Computed values

## triclinic NaTi₄O₈ (P1̄)
r2SCAN+U results
effective density of valence states at 300 K: 3.6e+20 per cm³
distance to the next valence band of its spin: 0.00 eV

## NH4YbP2O7 (P21/c)
r2SCAN results
effective density of valence states at 300 K: 7.6e+20 per cm³
distance to the next valence band of its spin: 0.00 eV
distance to the valence top of the other spin: 0.36 eV

## monoclinic Na₂MnCr₂Se₆ (C2/m)
r2SCAN results
effective density of valence states at 300 K: 8.2e+19 per cm³
distance to the next valence band of its spin: 0.00 eV
distance to the valence top of the other spin: 0.14 eV

## rhombohedral Bi₆AmO₁₂ (R3̄)
r2SCAN results
effective density of valence states at 300 K: 2.3e+20 per cm³
distance to the next valence band of its spin: 0.00 eV
distance to the valence top of the other spin: 0.25 eV

## orthorhombic MgZnMnSiO₆ (Cmce)
r2SCAN+U results
effective density of valence states at 300 K: 1.2e+21 per cm³
distance to the next valence band of its spin: 0.00 eV
distance to the valence top of the other spin: 0.09 eV

## tetragonal Pd₂US₄ (I4₁/a)
r2SCAN results
effective density of valence states at 300 K: 8.5e+20 per cm³
distance to the next valence band of its spin: 0.00 eV
distance to the valence top of the other spin: 0.46 eV

## CsPuGeTe3 (P21/m)
r2SCAN+rVV10 results
effective density of valence states at 300 K: 1.4e+20 per cm³
distance to the next valence band of its spin: 0.00 eV
distance to the valence top of the other spin: 0.44 eV

## C14H18Cl4MoN2 (C2/m)
r2SCAN+rVV10 results
effective density of valence states at 300 K: 3.3e+20 per cm³
distance to the next valence band of its spin: 0.01 eV
distance to the valence top of the other spin: 1.32 eV

## Rb2AgAmBr6 (C2/m)
r2SCAN+rVV10 results
effective density of valence states at 300 K: 6e+19 per cm³
distance to the next valence band of its spin: 0.05 eV
distance to the valence top of the other spin: 0.62 eV

## triclinic TlPuHF₆ (P1)
r2SCAN results
effective density of valence states at 300 K: 1.9e+20 per cm³
distance to the next valence band of its spin: 0.14 eV
distance to the valence top of the other spin: 0.74 eV

## tetragonal CaMg₃₀NiO₃₂ (P4/mmm)
r2SCAN+U results
effective density of valence states at 300 K: 1.5e+20 per cm³
distance to the next valence band of its spin: 0.43 eV
distance to the valence top of the other spin: 0.83 eV

## tetragonal YbAgMo₂O₈ (I4̄)
r2SCAN results
effective density of valence states at 300 K: 1.1e+21 per cm³
distance to the next valence band of its spin: 0.01 eV
distance to the valence top of the other spin: 0.05 eV

## monoclinic C₈H₂Cu₂N₁₂O (C2/c)
r2SCAN+rVV10 results
effective density of valence states at 300 K: 3.1e+20 per cm³
distance to the next valence band of its spin: 0.39 eV
distance to the valence top of the other spin: 0.41 eV